First-principles data

L12 AgAu3 (Pm-3m); r2SCAN meta-GGA; number of electrons in occupied 4d states per Ag atom: 9.9; occupied Ag 4d band centre relative to EF: -4.57 eV; number of electrons in occupied 5d states per Au atom: 9.8; occupied Au 5d band centre relative to EF: -4.33 eV
EuHf(PO₄)₂ (No. 12), 151Eu Mössbauer effect; r2SCAN meta-GGA; δIS (Eu, rel. to EuF₃): -15.6 mm/s; quadrupolar coupling constant at the Eu nucleus: -16.03 mm/s; zz component of the Eu electric-field-gradient tensor in its principal axis system: -12.8 ×10²¹ V/m²; asymmetry parameter η of the Eu EFG tensor: 0.80
NbMo₄Co (No. 216); HSE06 hybrid DFT (remark: not the ground state; doubtful); ΔHf: 0.33 eV atom⁻¹
Ti₄GaGeN₂ (No. 187); r2SCAN meta-GGA; imaginary part of the interband dielectric function at 3 eV: 12; imaginary part of the interband dielectric function at 5 eV: 9.7
CaY₂Cu (No. 123), Au_Cu defect, 1 of 8 replaced; PET-MAD-S 1.6 (machine-learned potential); ΔE_sub: -1.35 eV
vysotskite (PdS) (No. 84), evaluated at temperature T = 300 K; r2SCAN meta-GGA; median heat-carrier MFP: 150 nm; thermal-conductivity-weighted median phonon group velocity: 2.5 km s⁻¹; median phonon lifetime (heat-carrying modes): 58 ps
SrGeSe2 (Pmn21); r²SCAN+rVV10 shifted to the HSE06 gap; refractive index along the a axis at 589 nm: 3.81; n (E ∥ b, λ = 589 nm): 3.33; index of refraction along c at a wavelength of 589 nm: 3.05
Y3Au2Zn2Si4 (Immm); r2SCAN meta-GGA (remark: metallic, and in good metals electrons carry most of the heat); bulk modulus divided by modulus of rigidity: 1.80; longitudinal sound velocity vL: 5.05 km s⁻¹; shear wave velocity: 2.85 km s⁻¹; average sound speed v_avg: 3.17 km s⁻¹; θ_Debye: 353 K; κL,min: 0.84 W/mK
CaRuIrGe2 (I-4m2), 193Ir Mössbauer spectrum; r2SCAN meta-GGA; Ir Mössbauer shift δ (w.r.t. Ir metal): -0.54 mm/s
Dy₅Ge₃C (No. 193); r2SCAN meta-GGA; imaginary part of the interband dielectric function at 3 eV: 11; imaginary part of the interband dielectric function at 5 eV: 10
La₃Rh₂In₂Ga (No. 38); DFT-LDA (remark: doubtful: it includes the strain energy of another functional's geometry); ΔHf: -0.64 eV atom⁻¹
TiGeTe₆ (No. 12); r²SCAN+rVV10; root-mean-square displacement of tellurium atoms along a at 298 K: 0.134 Å; root mean square displacement (RMSD) of Te along the crystallographic b axis at 298 K: 0.103 Å; root mean square atomic displacement (Te, ∥ c, 298 K): 0.126 Å